Calculated properties

[TM] LaMn2Si2N (Cmmm), +1% uniaxial strain along [100], other dimensions held: density of states N(E) averaged over approximately EF ± 0.4 eV = 0.579 states/eV per atom, highest spin moment of any atom = 2.215 μ_B